Simulation summary

ScTiSbO6 (P-31c), Ti_Sc by r²SCAN with HSE06 band edges -> emission bandwidth at 300 K for hole capture by a center of charge 0 0.59 eV